Calculated properties

formula	symmetry	system	theory	remark	result	measured
La1 O6 Pd1 Sb1	P312, #149	vacancy on the Sb sublattice (V<sub>Sb</sub>)	r2SCAN with HSE06 band edges	-	transition level above valence band (-2/-3) 2.37 eV; transition level below conduction band (-2/-3) 1.18 eV	-
wurtzstannite Cu<sub>2</sub>ZnSnS<sub>4</sub>	-	Zn antisite on the Sn site (Zn<sub>Sn</sub>)	r2SCAN with HSE06 band edges	-	transition level above valence band (0/-1) 0.09 eV; transition level below conduction band (0/-1) 1.13 eV; transition level above valence band (-1/-2) 0.40 eV; transition level below conduction band (-1/-2) 0.82 eV	-
Ga1 In1 O4 Zn1	P2/m, #10	pair made of Al on the Zn site and Sn on the Ga site (Al<sub>Zn</sub>–Sn<sub>Ga</sub>), an ordered alloy	r2SCAN	at or just beyond a band edge in HSE06	transition level above valence band (+2/0) 2.24 eV	-
AgMg2AlSe4	I-42m	F on Se's site	r2SCAN+rVV10 with HSE06 band edges	-	transition level above valence band (+1/-1) 1.98 eV; transition level below conduction band (+1/-1) 0.92 eV	-
diamond (C)	-	F interstitial (F<sub>i</sub>)	r2SCAN with HSE06 band edges	-	transition level above valence band (+1/0) 3.40 eV; transition level below conduction band (+1/0) 1.91 eV	-
HfO2	Pca21	Al on Hf's site next to Y on Hf's site	r2SCAN	the host may rearrange around Al_Hf–Y_Hf(+1)	transition level above valence band (+1/0) -0.07 eV	-
ordered Cd<sub>0.2</sub>Zn<sub>0.8</sub>Se<sub>0.8</sub>S<sub>0.2</sub>	Imm2, #44	Li on the Cd site (Li<sub>Cd</sub>)	DD-RSH-CAM	further charges may be stable	transition level above valence band (+1/0) 0.27 eV; transition level below conduction band (+1/0) 2.63 eV; transition level above valence band (0/-1) 0.30 eV; transition level below conduction band (0/-1) 2.61 eV	-
ordered Ge<sub>0.5</sub>Si<sub>0.5</sub>S<sub>2</sub>	I-4, #82	F on the S site (F<sub>S</sub>)	HSE06	-	transition level above valence band (+1/0) 1.85 eV; transition level below conduction band (+1/0) 1.73 eV; transition level above valence band (0/-1) 2.09 eV; transition level below conduction band (0/-1) 1.49 eV	-
CdS	P63mc	F on S's site, site 2b at 1/3 2/3 0.44	DD-RSH-CAM	further charges may be stable	transition level above valence band (+1/-1) 2.71 eV; transition level below conduction band (+1/-1) 0.07 eV	-
S3 Sr2 Zn1	Pnma, #62	S interstitial (S<sub>i</sub>)	r2SCAN with HSE06 band edges	-	transition level above valence band (+2/+1) 0.32 eV; transition level below conduction band (+2/+1) 3.06 eV; transition level above valence band (+1/0) 0.52 eV; transition level below conduction band (+1/0) 2.86 eV; transition level above valence band (0/-2) 2.89 eV; transition level below conduction band (0/-2) 0.49 eV	-
M-YTaO4	C2/c	Mg on Y's site	DD-RSH-CAM	-	transition level above valence band (+3/+2) 1.77 eV; transition level below conduction band (+3/+2) 5.21 eV; transition level above valence band (+2/-1) 1.81 eV; transition level below conduction band (+2/-1) 5.17 eV	-
Cd1 Ga1 P1 S1	R3m, #160	vacancy on the Cd sublattice (V<sub>Cd</sub>)	DD-RSH-CAM	further charges may be stable	transition level above valence band (+2/+1) 0.36 eV; transition level below conduction band (+2/+1) 2.01 eV; transition level above valence band (+1/0) 0.38 eV; transition level below conduction band (+1/0) 2.00 eV; transition level above valence band (0/-1) 0.54 eV; transition level below conduction band (0/-1) 1.83 eV	-
Mg2 N2 Zn1	I4/mmm, #139	Al on the Zn site (Al<sub>Zn</sub>)	r2SCAN with HSE06 band edges	-	transition level above valence band (+1/0) 0.89 eV; transition level below conduction band (+1/0) 0.44 eV	-
hexagonal BN	-	C interstitial (C<sub>i</sub>)	DD-RSH-CAM	-	transition level above valence band (0/-1) 2.96 eV; transition level below conduction band (0/-1) 3.78 eV; transition level above valence band (-1/-2) 4.84 eV; transition level below conduction band (-1/-2) 1.90 eV	-
ordered MgSn<sub>0.5</sub>Ge<sub>0.5</sub>N<sub>2</sub>	Pmn2<sub>1</sub>, #31	Mg antisite on the Sn site (Mg<sub>Sn</sub>)	HSE06	-	transition level above valence band (0/-1) 0.86 eV; transition level below conduction band (0/-1) 1.87 eV; transition level above valence band (-1/-2) 1.39 eV; transition level below conduction band (-1/-2) 1.34 eV	-
Mg1 O1	Fm-3m, #225	Li on the Mg site (Li<sub>Mg</sub>)	HSE06	-	transition level above valence band (+1/0) 0.03 eV; transition level below conduction band (+1/0) 6.51 eV; transition level above valence band (0/-1) 0.38 eV; transition level below conduction band (0/-1) 6.16 eV	Mg1 O1 (Fm-3m): defect level above the valence band 0.6 eV (for Li, acceptor on Mg site, hole release energy), defect level above the valence band 0.69 eV (single crystal, for Li, acceptor, Li on Mg site, [Li]0 to [Li]- + hole, thermal activation energy of relaxation, thermally stimulated depolarization)
α-quartz SiO<sub>2</sub>	P3<sub>2</sub>21, #154	pair made of a vacancy on the Si sublattice and the Li interstitial (V<sub>Si</sub>–Li<sub>i</sub>)	HSE06	the host may rearrange around v_Si–Li_i(-1)	transition level above valence band (-1/-2) 4.18 eV; transition level below conduction band (-1/-2) 3.60 eV	-
wurtzite ZnO	-	pair made of Li on the Zn site and Na on the Zn site (Li<sub>Zn</sub>–Na<sub>Zn</sub>)	PBE0	-	transition level above valence band (-1/-2) 1.43 eV	-
La1 O6 Y3	C2, #5	H interstitial (H<sub>i</sub>)	r2SCAN with HSE06 band edges	further charges may be stable	transition level above valence band (+1/-1) 3.17 eV; transition level below conduction band (+1/-1) 2.02 eV	-
Mg1 P2 Sn1	I-42d, #122	vacancy on the P sublattice (V<sub>P</sub>)	r2SCAN with HSE06 band edges	-	transition level above valence band (+1/0) 0.85 eV; transition level below conduction band (+1/0) 1.24 eV; transition level above valence band (0/-1) 1.22 eV; transition level below conduction band (0/-1) 0.87 eV	-
Ag1 Ge1 In1 Te4	I-4, #82	vacancy on the Ag sublattice (V<sub>Ag</sub>)	HSE06	-	transition level above valence band (0/-1) 0.03 eV; transition level below conduction band (0/-1) 1.32 eV	-
Li8 Nb2 O9	P-1, #2	Co on the Li site (Co<sub>Li</sub>), site 2i at 0.29 0.63 0.05	r2SCAN with HSE06 band edges	further charges may be stable	transition level above valence band (+4/+3) 0.48 eV; transition level below conduction band (+4/+3) 4.46 eV; transition level above valence band (+3/+2) 1.26 eV; transition level below conduction band (+3/+2) 3.68 eV; transition level above valence band (+2/+1) 2.45 eV; transition level below conduction band (+2/+1) 2.48 eV	-
thortveitite-type Mg<sub>2</sub>P<sub>2</sub>O<sub>7</sub>	-	N on the O site (N<sub>O</sub>), site 2c at 0 0 0.5	r2SCAN with HSE06 band edges	further charges may be stable	transition level above valence band (0/-1) 2.53 eV; transition level below conduction band (0/-1) 4.97 eV	-
Be1 Cu2 Se4 Sn1	I-4, #82	H interstitial (H<sub>i</sub>)	r2SCAN with HSE06 band edges	-	transition level above valence band (+1/-1) 0.95 eV; transition level below conduction band (+1/-1) 0.24 eV	-